NiAs-type IrSb by r2SCAN → unit cell volume (4 atoms) 78.16 Å³
MgCu3S2Se2 in P3m1 by LDA → cell volume 154.3 Å³, number of formula units Z 1
Li2Cr3Si3 in P63/mcm by r2SCAN → cell volume (Z = 2) 206.7 Å³, volume per atom 12.92 Å³
hexagonal hafnium zirconium nickel antimonide (Hf$_{3}$Zr$_{3}$NiSb$_{2}$) in P-62m by r2SCAN → cell volume V (Z = 1) 188.4 Å³, volume per atom 20.93 Å³
tetragonal RuAl$_{5}$ intermetallic in P4/mmm by r2SCAN+rVV10 → conventional cell volume 90.94 Å³, number of atoms in the cell 6
orthorhombic CdMn$_{3}$O$_{8}$Si$_{2}$ in Pmn2$_{1}$ by r2SCAN+U → cell volume 337.7 Å³, number of formula units Z 2
W4SSe7 in P3m1 by r2SCAN+D3(BJ) → unit-cell volume (12 atoms) 242.4 Å³
orthorhombic Ca$_{3}$Zn$_{2}$Cd$_{2}$ intermetallic in Immm by BEEF-vdW → unit cell volume 384.6 Å³, number of formula units Z 2
cubic FeIr$_{3}$ intermetallic in Pm-3m by PBE → volume of the unit cell 55.48 Å³, number of formula units Z 1
monoclinic S$_{4}$SeTaTeZr$_{2}$ in Cm by r2SCAN+D3(BJ) → unit cell volume (Z = 2) 425.7 Å³
cubic Ta$_{6}$IrAu intermetallic in Pm-3 by r2SCAN → cell volume V 138.3 Å³, number of formula units Z 1
monoclinic W$_{3}$Ta intermetallic in P2/m by PET-OMAD-S (machine-learned potential) → volume of the conventional unit cell 64.44 Å³, number of formula units Z 1
LaTaO4 in Cmcm by r2SCAN → unit-cell volume (24 atoms) 342.0 Å³
hexagonal C$_{3}$Si$_{2}$Ti in P6$_{3}$mc by PBEsol → volume of the unit cell (Z = 2) 134.0 Å³
Ta2MoGa2 in P4/mbm by r2SCAN → conventional cell volume (10 atoms) 159.8 Å³
orthorhombic FeCoPtNi intermetallic in Pmmm by PBE → volume of the unit cell 50.01 Å³, number of atoms in the cell 4